First-principles data

Crystal; Space group; Case; Theory; Remark; Result
C3BrN; P21/m, #11; at 1 gigapascals; HSE06+D3; -; lowest optical phonon at the zone centre (negative if imaginary) 37.85 cm⁻¹
CdBe3Te4; P-43m, #215; -; PBEsol; -; "lowest optical phonon at the zone centre (negative if imaginary) 62.21 cm⁻¹; mean lattice thermal conductivity at 300 K 11.77 W/(m K); mean lattice thermal conductivity at 300 K with a single isotope of each element 12.50 W/(m K)"
PdRuZr2; Fm-3m, #225; -; PBEsol; -; lowest optical phonon at the zone centre (negative if imaginary) 108.5 cm⁻¹
Ti2Co6B; Fm-3m; -; MACE-MPA-0 (machine-learned potential); -; lowest optical phonon at the zone centre (negative if imaginary) 108.1 cm⁻¹
ZrNbAlC; P63mc; -; SevenNet-0 (machine-learned potential); -; lowest optical phonon at the zone centre (negative if imaginary) 50.21 cm⁻¹
In4NAs2Sb; P3m1, #156; -; r2SCAN; -; lowest optical phonon at the zone centre (negative if imaginary) 28.24 cm⁻¹
Cu3S2; R32, #155; -; MACE-MPA-0 (machine-learned potential); -; lowest optical phonon at the zone centre (negative if imaginary) 97.66 cm⁻¹
CdAs2 (cadmium diarsenide); I4122, #98; biaxial ε∥ = -4.5%, (110) plane; PBEsol; -; lowest optical phonon at the zone centre (negative if imaginary) 35.42 cm⁻¹
Cs2SN2; R-3m, #166; -; AM05; -; lowest optical phonon at the zone centre (negative if imaginary) 62.67 cm⁻¹
Ga2WTi5; I4/mmm, #139; -; HSE06; -; lowest optical phonon at the zone centre (negative if imaginary) 100.7 cm⁻¹
Rh3PtSr2; R-3m, #166; -; PBEsol; -; "lowest optical phonon at the zone centre (negative if imaginary) 92.30 cm⁻¹; resistivity from phonons at 300 K (in the basal plane) 35.95 μΩ cm; resistivity from phonons at 300 K (along c) 28.00 μΩ cm; electron-phonon coupling constant λ 0.535; electrons' mean free path at 300 K 5.718 nm"
SnRaF6; R-3, #148; at 12 gigapascals; r2SCAN+D3(BJ); -; "lowest optical phonon at the zone centre (negative if imaginary) 121.7 cm⁻¹; mean electronic relative permittivity 2.540; long-wavelength refractive index (mean over directions) 1.594; birefringence (extraordinary less ordinary index) 0.029"
SrLu2O4 (strontium lutetium oxide); Cmcm, #63; -; r2SCAN; -; "lowest optical phonon at the zone centre (negative if imaginary) 45.46 cm⁻¹; mean lattice thermal conductivity at 300 K 8.996 W/(m K); mean lattice thermal conductivity at 300 K with a single isotope of each element 9.016 W/(m K)"
Ca2RhAgGa; Imm2; on the lattice of Ca2RhCuGa; r2SCAN; -; lowest optical phonon at the zone centre (negative if imaginary) 85.31 cm⁻¹
Ga3NiSr; I4mm, #107; -; PBEsol; -; "lowest optical phonon at the zone centre (negative if imaginary) 88.39 cm⁻¹; resistivity from phonons at 300 K (in the basal plane) 17.41 μΩ cm; resistivity from phonons at 300 K (along c) 20.95 μΩ cm; electron-phonon coupling constant λ 0.477; electrons' mean free path at 300 K 6.685 nm"
CuFeN; P4/nmm, #129; at 12 gigapascals; SevenNet-l3i5 (machine-learned potential); -; lowest optical phonon at the zone centre (negative if imaginary) 68.22 cm⁻¹
ordered In0.5Al0.25Ga0.25S; I-42m, #121; -; SevenNet-l3i5 (machine-learned potential); -; lowest optical phonon at the zone centre (negative if imaginary) 16.12 cm⁻¹
Zr5W2; R-3m; -; PET-MAD-S 1.6 (machine-learned potential); -; lowest optical phonon at the zone centre (negative if imaginary) 43.37 cm⁻¹
Zn4Ni3Hf; I4/mmm, #139; constrained to the HfTi3Zn4 lattice; PBEsol; -; lowest optical phonon at the zone centre (negative if imaginary) -40.95 cm⁻¹
BiAsSe; C2/m, #12; at 0.5 gigapascals; rVV10; -; lowest optical phonon at the zone centre (negative if imaginary) -29.86 cm⁻¹
GaNaS2; P-3m1, #164; -; PBEsol; -; "lowest optical phonon at the zone centre (negative if imaginary) 116.8 cm⁻¹; mean electronic relative permittivity 6.515; long-wavelength refractive index (mean over directions) 2.553"
Ag3BiTe4; I4/mmm; -; PET-OMat-S (machine-learned potential); -; lowest optical phonon at the zone centre (negative if imaginary) 16.91 cm⁻¹
ordered Mg0.6Zn0.4Se; I-4m2, #119; -; PBEsol; doubtful: two programs disagree under PBEsol; lowest optical phonon at the zone centre (negative if imaginary) 46.05 cm⁻¹
Cs2MgPbSe4; I-42m; on the lattice of Cs2MgPbTe4; PET-OMAD-S (machine-learned potential); -; lowest optical phonon at the zone centre (negative if imaginary) 20.99 cm⁻¹